compound  space group  case  functional  remark  result  expt.
Hf5Ti2C7  P-1  O substituting for C (site 2 of 4), 1 in 14  MS-PBEl  -  density of electronic states g(E) within roughly 0.4 eV on either side of the Fermi level 0.154 states/eV per atom  -
Pd4AuZn5  P4/mmm  -  N12  -  density of electronic states g(E) within roughly 0.4 eV on either side of the Fermi level 0.280 states/eV per atom  -
Y6NiIn2  P-62m  -  TM  -  density of electronic states g(E) within roughly 0.4 eV on either side of the Fermi level 1.336 states/eV per atom  -
Sc2HfIr2  P-3m1  neutral B interstitial, 45-atom cell  LDA  -  density of electronic states g(E) within roughly 0.4 eV on either side of the Fermi level 0.597 states/eV per atom  -
tetragonal manganese mononitride  -  ε_[110] = +3%, uniaxial  r2SCAN+rVV10  -  density of electronic states g(E) within roughly 0.4 eV on either side of the Fermi level 0.298 states/eV per atom; highest spin magnetic moment among all atomic sites 3.442 μ_B; applied uniaxial stress (σ > 0 for tension) 6.381 GPa  unstrained MnN (θ, tetragonally distorted rocksalt, I4/mmm): ordered moment = 3.3 μB (for Mn, 298 K, neutron powder diffraction)
Zr5Ge3O  P-31m  hafnium incorporated on the zirconium sublattice (Hf_Zr) (8-fold site), substituted fraction x = 1/30  PBEsol  -  density of electronic states g(E) within roughly 0.4 eV on either side of the Fermi level 0.433 states/eV per atom  -
Sc3Cu2Ga9  Immm  -  HISS  -  density of electronic states g(E) within roughly 0.4 eV on either side of the Fermi level 0.271 states/eV per atom  -
Ti2NbMn3  P4/mmm  neutral titanium monovacancy (V_Ti), cell size N_atoms = 24  r2SCAN+rVV10  doubtful  density of electronic states g(E) within roughly 0.4 eV on either side of the Fermi level 0.762 states/eV per atom; spin polarization around the Fermi energy -47.27 %; total spin moment per cell 11.88 μ_B; highest spin magnetic moment among all atomic sites 3.086 μ_B  -
cupric oxide  P42/mmc  -  HSE06  -  density of electronic states g(E) within roughly 0.4 eV on either side of the Fermi level 0.385 states/eV per atom  -
Ti4MoGeSi2  Imm2  -  LDA  -  density of electronic states g(E) within roughly 0.4 eV on either side of the Fermi level 0.696 states/eV per atom  -
Hf3S2Te4  P3m1  -  r2SCAN+SOC  doubtful  density of electronic states g(E) within roughly 0.4 eV on either side of the Fermi level 0.182 states/eV per atom  -
Y2Cu2GeSn  P3m1  neutral yttrium monovacancy (V_Y) (site 1 of 2), cell size N_atoms = 24  r2SCAN+SOC  -  density of electronic states g(E) within roughly 0.4 eV on either side of the Fermi level 0.353 states/eV per atom  -
CuGaN2Se6  P-31c  -  r2SCAN+D3(BJ)  -  density of electronic states g(E) within roughly 0.4 eV on either side of the Fermi level 0.304 states/eV per atom  -
TaNb2Ge6  C222  -  PBEsol  -  density of electronic states g(E) within roughly 0.4 eV on either side of the Fermi level 0.347 states/eV per atom  -
Pt5NiGeSi2  C2  neutral platinum antisite on the germanium site (Pt_Ge), cell size N_atoms = 36  LDA  -  density of electronic states g(E) within roughly 0.4 eV on either side of the Fermi level 0.368 states/eV per atom  -
Ru4Pt3  I4/mmm  -  PBEsol  -  density of electronic states g(E) within roughly 0.4 eV on either side of the Fermi level 0.904 states/eV per atom  -